Ir₂NbSi (Cmcm) / r²SCAN / plasma frequency ωp: 3.78 eV / Fermi velocity vF (rms): 4.46 ×10⁵ m/s / resistivity–mean free path product (ρλ): 16.8 ×10⁻¹⁶ Ω m² / smallest principal plasma frequency: 2.95 eV / max. plasma freq.: 4.76 eV / product of resistivity and electron mean free path along the most favourable axis: 12.1 ×10⁻¹⁶ Ω m²
La3Sc2Se7 (C2/m) / r2SCAN+rVV10 / plasma frequency ωp: 1.76 eV / Fermi velocity vF (rms): 4.67 ×10⁵ m/s / resistivity–mean free path product (ρλ): 74.6 ×10⁻¹⁶ Ω m² / smallest principal plasma frequency: 0.67 eV / max. plasma freq.: 2.67 eV / product of resistivity and electron mean free path along the most favourable axis: 33.7 ×10⁻¹⁶ Ω m²
Sr₂Y₄Cu₂Fe₂O₁₃ (C2/c) / r2SCAN+U / V/N: 13 Å³/atom
RaCoP₂O₇ (P1̄) / r2SCAN+U shifted to the HSE06 gap / direct absorption edge (α = 1 μm⁻¹): 5.32 eV / calculated energy difference ΔE (absorption onset minus band gap): 0.37 eV / α_dir(589 nm): 0.00 per μm / ideal solar cell efficiency η (thickness L = 0.5 μm, direct absorption): 0.0 %
KLi₂(OH)₃ (P2₁/m), (100) face, H-terminated, with O beneath, from the bulk band edges / HSE06 / CBM depth below vacuum: -0.9 eV
pyrochlore Sc₂Si₂O₇ / PBEsol / electron effective mass m*: 1.71 m0
SrCuScSe₃ (P2₁/m) / r²SCAN / electron effective mass m*: 0.62 m0
B₄As₃P (Pmc2₁) / r²SCAN / formation energy from the elements: -0.2 eV/atom
CdBr2 (P63mc) / r²SCAN / powder SHG coefficient: 0.68 pm/V / maximum SHG coefficient d for parallel pump and harmonic polarizations: 0.82 pm/V / Miller's ratio: 0.029 pm/V
Sc₃Zr₂Fe₂ (C2/m) / r2SCAN + spin-orbit coupling / Zr orbital moment for magnetization along the b axis: -0.005 μB
LiBaN (P42/mmc), (101) surface, another cut / r²SCAN / surface energy: 0.6 J/m2
Li2InPaBr8 (P2/m) / r2SCAN+rVV10 shifted to the HSE06 gap / index of refraction for b-polarized light (589 nm): 2.12 / RI at 589 nm (vibration direction 37° from a): 2.00 / refractive index (589 nm, 45° from c): 2.03
Sr₂Au₃ZnGe₄ (P4̄m2) / r²SCAN / hyperbolic spectral bandwidth Δ(ħω): 0.00 eV / ⟨ε2^inter⟩ (800–2500 nm): 32
Hf₄GaSb (P4/mcc) / r²SCAN / ε″ (interband, 3 eV): 15 / ε″ (interband, 5 eV): 8.1
Ba₂LaZrO₆ (C2/m) / r²SCAN / magnitude of e²qQ/h at the La site: 16.5 MHz / max. NQR freq. (La): 3.47 MHz / zz component of the Zr electric-field-gradient tensor in its principal axis system: -1.62 ×10²¹ V/m² / asymmetry parameter η of the Zr EFG tensor: 0.50 / magnitude of e²qQ/h at the Zr site: 6.90 MHz / max. NQR freq. (Zr): 1.98 MHz
Ta₈WMo₂ (C2/m) / r²SCAN / ε″ (interband, 0.5 eV): 100 / ε″ (interband, 0.75 eV): 56 / ε″ (interband, 1 eV): 35 / ε″ (interband, 1.25 eV): 23 / ε″ (interband, 1.5 eV): 17 / ε″ (interband, 2 eV): 19